DFT results

| Compound | Space group | Method | Reflectance (450 nm) [%] | Reflectance (550 nm) [%] | Reflectance (633 nm) [%] | Reflectance (650 nm) [%] |
|---|---|---|---|---|---|---|
| Y8Si3Te4Se | R-3m | r2SCAN+rVV10 | 31 | 33 | 37 | 38 |
| Hf₂AlGe₄ | P4̄m2 | r2SCAN | 54 | 53 | 55 | 55 |
| BiCoRhO₆ | P312 | r2SCAN+U | 20 | 16 | 24 | 27 |
| LaAg₂Ga₂ | P4/nmm | r2SCAN | 47 | 56 | 62 | 63 |
| Rh₂AgB | R3m | r2SCAN | 47 | 53 | 59 | 60 |
| LaPdCd | P6̄2m | r2SCAN | 41 | 55 | 62 | 62 |
| La₄RhTe₂Se | P2/m | r2SCAN+rVV10 | 34 | 28 | 29 | 29 |
| Y₆C₂ON₂ | C2/m | r2SCAN | 25 | 29 | 31 | 31 |